Crystal & Space group & Case & Method & Remark & Result \\
\hline
AgBi2PuO8 & C2/m & - & HSE06 & - & computed bandgap 0.46 eV \\
Eu4SSe2Te & Cmmm & - & r2SCAN+SOC & - & mean density of states in a window of roughly ±0.2 eV centred on EF 1.389 states/eV per atom; maximum local spin moment 6.504 μB; magnitude of the largest atomic orbital magnetic moment 0.238 μB \\
non-crystalline In0.54Zn0.46O1.27 & - & - & r2SCAN+rVV10 & a learned potential made the glass; this method failed its lab check; its conductivities tend to be low & κAF(100 K) 0.469 W/m·K; κAF(150 K) 0.607 W/m·K; κAF(200 K) 0.700 W/m·K; κAF(250 K) 0.762 W/m·K; κAF(400 K) 0.854 W/m·K; κAF(500 K) 0.881 W/m·K \\
Ti7MoN8 & Fm-3m & - & r²SCAN & metallic, and in good metals electrons carry most of the heat & K/G 1.60; vl 9.73 km/s; shear-wave speed cs 5.68 km/s; average speed of sound 6.30 km/s; Debye temperature 885 K; minimum lattice thermal conductivity 2.6 W/m·K \\
Heusler ScPd2Sn & Fm-3m & V_{Sc}⁰ center, under scandium-rich conditions & r²SCAN & - & formation energy before relaxation 3.00 eV; change in net magnetisation 0.0 μB \\
SbPS4 & P-1 & As on S's site, site 2i at 0.2 0.87 0.75, in the growth that favours it most & r2SCAN+rVV10 with HSE06 band edges & - & E_form (EF at midgap) 0.73 eV \\
SrPt3Cu2 & P6/mmm & - & PBEsol & - & E_f -0.49 eV per atom \\
ZnFe2F6 & P42/mnm & T/K = 300 & r2SCAN+U & - & lattice contribution to the thermal conductivity parallel to a 6.5 W/m·K; lattice thermal conductivity κl in the b direction 6.5 W/m·K; c-axis phonon thermal conductivity kph 7.9 W/m·K \\
FeIn2TeSe3 & P1 & - & r2SCAN+rVV10 & - & elastic stiffness C11 43.2 GPa; elastic stiffness C12 27.6 GPa; elastic stiffness C13 28.5 GPa; elastic stiffness C22 48.5 GPa; elastic stiffness C23 26.7 GPa; elastic stiffness C33 45.3 GPa \\
VW3Cr2 & P4/mmm & - & r²SCAN & - & optical reflectivity R at 450 nm 57 %; optical reflectivity R at 550 nm 57 %; optical reflectivity R at 633 nm 56 %; optical reflectivity R at 650 nm 56 % \\
Cs3LaPu2S6 & C2/m & - & r2SCAN+rVV10 & - & net magnetic moment μ 0.83 μB per atom \\
Ba2MgSn6 & P-3m1 & - & r²SCAN & - & bare intraband plasma frequency ħω_p 4.44 eV; lowest unscreened intraband plasma energy over electric-field directions 2.54 eV; energy of the lowest plasmon mode 11.38 eV; negative of the ratio of the real to the imaginary part of the permittivity at 633 nm 0.04; solar energy absorption of an opaque layer 38 %; light transmittance τv of a 10 nm layer 22 % \\